Calculated properties

According to r2SCAN meta-GGA, RbCoNbSe₃ (P2₁/m, monoclinic) has a Rb 4p orbital occupancy per atom of 6.0, an occupied Rb 4p band center relative to the valence band maximum of -12.05 eV, a Co 3d orbital occupancy per atom of 7.7, an occupied Co 3d band center relative to the valence band maximum of -2.24 eV, a Nb 4d orbital occupancy per atom of 4.0 and an occupied Nb 4d band center relative to the valence band maximum of -3.16 eV.
At the r2SCAN meta-GGA level, Ca₄ZnGa₃ (Pmm2, orthorhombic) shows an unscreened plasma energy of the conduction electrons of 3.67 eV, a minimum unscreened plasma energy over polarizations of 1.66 eV, a lowest plasmon energy of 11.83 eV, a −Re(ε)/Im(ε) at a wavelength of 633 nm of 0.56, a solar absorptivity of the opaque material of 39 % and a luminous transmittance of a 10 nm thick film of 38 %.
At the r2SCAN meta-GGA level, SrNiGa (C2/m, monoclinic) shows a bandwidth of hyperbolic dispersion of 0.00 eV and an absorptive part ε2 of the interband dielectric function averaged from 800 to 2500 nm of 35.
According to PBEsol+DMFT, NbSnS₂Se₂ (R3m, rhombohedral) (at 3 GPa) has a largest persistent d-electron local moment in the paramagnet of 0.299 μB, a largest instantaneous d-electron local moment of 1.708 μB and a quasiparticle mass renormalization of 1.167.
At the AMSET without the carriers' screening of phonons (r²SCAN's bands fitted to HSE06's, with spin-orbit coupling) level, CdZnSb₄ (P4₁, tetragonal) (temperature: 600, bands: hse06, carriers: electrons, doping: 19) shows a Fröhlich scattering rate for electrons in the pristine material at 600 K of 13.5 per ps and an n-type Seebeck coefficient S (10¹⁹ cm⁻³, 600 K, AMSET) of -326 μV K⁻¹.
At the r2SCAN meta-GGA level, KAgBiCl5 (C2/c) shows a r2SCAN-calculated gap in the absence of spin-orbit effects of 3.17 eV.
According to r2SCAN meta-GGA, Na₃HPo (Pm3̄m, cubic) has an atomic volume of 22.3 Å³/atom.
According to r²SCAN+U, Ag₂CuPt₂O₆ (C2/m, monoclinic) has a Cu-site μ_spin magnitude (incl. SOC) of 0.71 μB.
At the r2SCAN meta-GGA level, InSnP₁₄ (Pnma, orthorhombic) shows a 5s-projected local density of states at the Fermi level per eV per indium atom of 0.49, a 5p-projected local density of states at the Fermi level per eV per indium atom of 0.22, a 5s-projected local density of states at the Fermi level per eV per tin atom of 0.012, a 5p-projected local density of states at the Fermi level per eV per tin atom of 0.37 and a 3p-projected local density of states at the Fermi level per eV per phosphorus atom of 0.23.
According to r2SCAN meta-GGA, Hf3GaC2 (P63/mmc) has an atomic volume of 15.0 Å³/atom.
According to HSE06 + spin-orbit coupling, electrons in layered LiCoO2 (R-3m) has a Seebeck coefficient at 900 K and a carrier concentration of 1e+18 cm⁻³ of -872 μV K⁻¹, a Seebeck coefficient at 900 K and a carrier concentration of 1e+19 cm⁻³ of -674 μV K⁻¹, a Seebeck coefficient at 900 K and a carrier concentration of 1e+20 cm⁻³ of -476 μV K⁻¹ and a Seebeck coefficient at 900 K and a carrier concentration of 1e+21 cm⁻³ of -282 μV K⁻¹.
According to HSE06 hybrid DFT, Ag₂Te₂Se (C2/m, monoclinic) (-4.5% biaxial strain in the (001) plane, other dimensions held) has a DOS near EF (about ±0.2 eV) of 0.331 states/eV per atom.
According to r²SCAN+rVV10, the (001) surface plane of α-SnO (Sn-terminated, with 2 O beneath) has a Sn surface-atom displacement along the outward normal, referenced to the slab center of 0.02 Å.
According to r2SCAN meta-GGA, Mn3FeN4 (I-42m) has a plasma frequency of 1.68 eV, a root-mean-square Fermi velocity of 2.52 ×10⁵ m/s, a ρ0λ product of 47.7 ×10⁻¹⁶ Ω m², a min. plasma freq. of 1.34 eV, a ħω_p (max) of 1.83 eV and a product of resistivity and electron mean free path along the most favourable axis of 42.6 ×10⁻¹⁶ Ω m².
At the r²SCAN+rVV10 with HSE06 band edges level, the point defect Cuᵢ in InAs (in the growth that favours it most) shows a formation energy with the Fermi level at midgap of 0.84 eV.
At the HSE06 + spin-orbit coupling level, holes in C₃H₃KO₃ (P2₁/c, monoclinic) (remark: The holes are so heavy that they may hop rather than move in bands, which the calculation assumes) shows a Seebeck coefficient at 900 K and a carrier concentration of 1e+18 cm⁻³ of 816 μV K⁻¹, a Seebeck coefficient at 900 K and a carrier concentration of 1e+19 cm⁻³ of 618 μV K⁻¹, a Seebeck coefficient at 900 K and a carrier concentration of 1e+20 cm⁻³ of 419 μV K⁻¹ and a Seebeck coefficient at 900 K and a carrier concentration of 1e+21 cm⁻³ of 217 μV K⁻¹.